According to r2SCAN + SOC, free carriers (electrons) in ordered Ga0.5Al0.5Sb [I-42d] (remark: The undoped crystal's own electrons and holes change the coefficient by 10 μV/K or more up to 10¹⁸ per cm³ at 900 K, and the second set's often at heavier doping and lower temperature too. Those values hang on the gap, and on giving electrons and holes the same relaxation time. r2SCAN usually makes a gap too narrow. HSE06 gives these bands a gap of 1.23 eV) has a highest power factor over relaxation time (with a coefficient of at least 100 microvolt per K, 300 K) of 22 ×10¹⁰ W/(m K² s).
At the r2SCAN+rVV10 level, BaPbRuGe2 [I4mm] shows a density of states within about 0.2 eV of the Fermi level of 0.632 states/eV per atom.
At the r²SCAN level, Ca6Si2NF [Fm-3m] shows a volume of 21.6 Å³/atom.
At the r²SCAN level, CaPt2Ga2 [P4/nmm] shows a shear modulus of 32.0 GPa, a Young's modulus of 88.1 GPa, a Poisson ratio of 0.38, a density of 10.2 g/cm³, a hydrostatic bulk modulus of 118 GPa and a universal anisotropy index of 0.67.